First-principles data

Within B3LYP, Cu2CdGeTeSe3 (Cm) is found to have a unit-cell volume (Z = 2) of 417.4 Å³. Within PBEsol, rhombohedral SnCdSe2 (#160) is found to have a unit cell volume (hexagonal axes, 12 atoms) of 386.3 Å³.